First-principles data

Nb4VN5 (space group Amm2) by vdW-DF-cx → unit cell volume 206.7 Å³, number of formula units Z 2
HfCuSn (space group F-43m) by SCAN → cell volume (Z = 4) 228.6 Å³
orthorhombic NiGeTe (space group #29) by r2SCAN → volume of the unit cell (12 atoms) 223.2 Å³, volume per atom 18.60 Å³
In4CN2O (space group I-42m) by BLYP → unit cell volume 276.0 Å³, number of formula units Z 2
rhombohedral BAlSb₂ (space group #160) by PET-OMAD-S (machine-learned potential) → unit-cell volume (hexagonal axes) 277.7 Å³, number of atoms in the cell 12, volume per atom 23.14 Å³
monoclinic K₂Bi₂Cr₂O₇ (space group #12) by PBE+U → cell volume (26 atoms) 535.3 Å³, volume per atom 20.59 Å³
tetragonal BaAgC₂ (space group #123) by SevenNet-l3i5 (machine-learned potential) → cell volume V 76.45 Å³, number of formula units Z 1, volume per atom 19.11 Å³
orthorhombic PtPd₄Cu₃ (space group #47) by HSE06 → volume of the unit cell 111.6 Å³, number of atoms in the cell 8